Simulation summary

Compound; Space group; Case; Theory; Result
Ru₅CuSi₄; #123; -; DFT (r2SCAN); "shear modulus μ 101 GPa; elastic modulus 269 GPa; Poisson ratio 0.33; crystallographic density D_x 9.09 g/cc; bulk modulus under hydrostatic loading 256 GPa; universal elastic anisotropy index 0.43"
BaP₃; #12; P-site C, Wyckoff 4i, at 0.41 0 0.02 in direct coordinates; r²SCAN+rVV10 with HSE06 band edges; "zero-phonon line energy E_ZPL for capture of a hole by the defect with charge -1 0.81 eV; E_rel (h⁺ capture at q = -1) 0.30 eV; average phonon energy ⟨ħω⟩ for hole trapping at a defect of charge -1 38 meV; lower bound on the HR factor for hole capture at charge -1 7.9; classical hole capture barrier from the configuration coordinate diagram (initial charge -1) 0.22 eV; PL peak position for radiative hole capture by the -1 charge state 0.51 eV"
HoNiPb₅; #63; -; DFT (r2SCAN); "crystallographic density D_x 11.00 g/cc; formation energy with respect to competing phases 80 meV atom⁻¹; density of states at the Fermi energy 0.54 per eV per atom"
Fd-3m germanium(100)/P6₃/mmc BaAgP(10-10) heterojunction; -; -; r²SCAN+rVV10 with HSE06 band edges; "barrier height for holes going from the film to the substrate 0.114 eV; barrier height for electrons going from the substrate to the film 0.0503 eV"